DFT results

crystal & space group & case & functional & remark & result \\
\hline
ordered InP0.125As0.625Sb0.25 & R3m & - & DFT-PBEsol & - & mean atomic volume 29.4 Å^3/atom \\
Br1 Ca4 Cl1 H6 & C2/m & +1.5% uniaxial strain along [010] & hybrid DFT (HSE06) & - & computed E_gap 2.65 eV \\
marcasite-type RuN2 & - & - & DFT (r2SCAN) & without LO-TO splitting & highest-frequency Γ mode without LO–TO splitting 1019 cm-1 \\
Ge1 Sc4 Zn3 & R-3m & - & DFT (r2SCAN) & - & ε″ (interband, 0.5 eV) 15; ε″ (interband, 0.75 eV) 21; ε″ (interband, 1 eV) 16; ε″ (interband, 1.25 eV) 26; ε″ (interband, 1.5 eV) 27; ε″ (interband, 2 eV) 19 \\
Tl2PbBr4 & Pbam & - & r2SCAN shifted to the HSE06 gap + SOC & - & long-wavelength refractive index 2.23; clamped-ion dielectric permittivity ε(∞) 4.99; refractive index at 589 nm 2.38; Δn(λ → ∞) 0.068; birefringence Δn at 589 nm 0.087; Abbe number V_d 10 \\
Pd3 Sc2 Si4 & Cmce & - & DFT (r2SCAN) & - & L* 77; CIELAB a* 0.00; color parameter b* 3; metric chroma C*_ab 3 \\
film of P6/mmm LaCu2(10-10) on P4mm BaTiO3(210), lattice match 2 & - & - & r2SCAN+rVV10 with HSE06 band edges & this method failed a lab check: a barrier's change between two metals on one substrate & barrier height Φ_Bn 0.0174 eV; barrier height Φ_Bp 3.27 eV \\
ordered Rb0.5K0.5InCl4 & I-4 & - & r2SCAN+rVV10 & - & mean atomic volume 30.1 Å^3/atom \\
Sr6Ni5O15 & R32 & - & r2SCAN+U & - & thermal expansion coefficient along the a axis at 300 K 13.0 ×10⁻⁶ K⁻¹; thermal expansion coefficient along the b axis at 300 K 13.0 ×10⁻⁶ K⁻¹; linear thermal expansion coefficient along the c axis at 300 K 9.1 ×10⁻⁶ K⁻¹ \\
Au2 Se3 Si1 & Cmc21 & - & LAK & doubtful: it includes the strain energy of another functional's geometry & ΔH_f -0.29 eV atom⁻¹ \\
C4 Nb5 Ti1 & C2/m & - & DFT (r2SCAN) & - & plasma energy ħω_p 3.1 eV; RMS Fermi speed 0.36 ×10⁶ m/s; density of states at the Fermi level for both spins 0.37 per eV per atom; electron-phonon interaction constant λ_el-ph 0.35; transport EPC parameter 0.37; phonon energy at which the cumulative transport electron-phonon coupling reaches half its total 24 meV \\
Zr2Ta2Cu & I4/mmm & - & DFT (r2SCAN) & - & ab-plane electron-phonon resistivity at 300 K 34.68 μΩ cm; phonon resistivity ρ_ph parallel to c at T = 300 K 62.96 μΩ cm; λ 0.769; electron mean free path at 300 K 2.671 nm \\
Eu1 Ge2 Zn2 & P4/nmm & Ni as a dilute alloying solute & DFT (r2SCAN) & it replaces Zn; with a chemical potential of -0.2 eV for the replaced atom & E_sol relative to the pure solute element -0.81 eV \\
Ca1 O8 Rb2 Se2 & R-3m & on the lattice of Rb2PbSe2O8 & DFT (r2SCAN) & - & electron effective mass 0.52 mₑ \\
Bi1 In1 S3 & P21/m & substitutional N on the S site (N(S)), site 2e at 0.75 0.25 0.48, in the growth that favours it most & r2SCAN+rVV10 with HSE06 band edges & - & energy of formation for net charge +3 with the electron chemical potential at the VBM 1.71 eV; energy of formation for net charge +2 with the electron chemical potential at the VBM 2.39 eV; energy of formation for net charge +1 with the electron chemical potential at the VBM 3.31 eV; energy of formation for net charge -1 with the electron chemical potential at the VBM 3.83 eV \\
chalcopyrite AgGaS2 & I-42d & at 300 K & DFT (r2SCAN) & - & cubic force at classical thermal amplitudes (% of harmonic) 21; 100 × τ_4ph⁻¹/τ_total⁻¹ for heat-carrying modes 32; tunnelling contribution as a percentage of thermal conductivity 11 \\
Cu4 Pd1 Sc5 & P4/mmm & - & DFT (r2SCAN) & - & real relative permittivity (n² − k²) at 633 nm -3.5; optical dielectric constant (imaginary part, 633 nm) 6.6 \\
Cu4 Sc2 Zn3 & C2/m & - & DFT (r2SCAN) & - & ε″ (interband, 3 eV) 9.9; ε″ (interband, 5 eV) 9.3 \\
Ba2InGaO5 & Imma & (011) surface, ending in half a plane of In over O, from the bulk band edges & hybrid DFT (HSE06) & - & conduction band minimum below the vacuum level 1.46 eV \\
Mo6RuGa & Pm-3 & - & DFT (r2SCAN) & - & EFG tensor eigenvalue V_zz for Mo -6.41 ×10²¹ V/m²; η_Q(Mo) 0.71; magnitude of C_Q(Mo) 3.41 MHz; highest ν_NQR(Mo) 0.945 MHz; EFG tensor eigenvalue V_zz for Ru 0.00 ×10²¹ V/m²; EFG tensor eigenvalue V_zz for Ga 0.00 ×10²¹ V/m² \\
K1 N1 O2 & Cm & - & DFT (r2SCAN) & - & average on-site force constant of K 39 N/m; average on-site force constant of N 582 N/m; average on-site force constant of O 336 N/m \\
MgAl2S4/In2Se3-tet vdW heterojunction & - & - & r2SCAN+rVV10 with HSE06 band edges & - & conduction band offset E_c(top layer) − E_c(bottom layer) 1.06 eV \\
Hg3 Tl1 & Pm-3m & - & DFT (r2SCAN) & - & bare conduction-electron plasma energy E_p 6.70 eV; lowest volume plasmon energy E_p 9.39 eV; α_s (opaque sample) 35 %; visible light transmission (VLT) through a 10 nm film 29 %; mean ε2 over 800–2500 nm (interband only, no Drude term) 13 \\
K1 O2 Sc1 & R-3m & - & r2SCAN shifted to the HSE06 gap & - & long-wavelength refractive index 1.85; clamped-ion dielectric permittivity ε(∞) 3.43; refractive index at 589 nm 1.88; Δn(λ → ∞) 0.082; birefringence Δn at 589 nm 0.088; Abbe number V_d 41 \\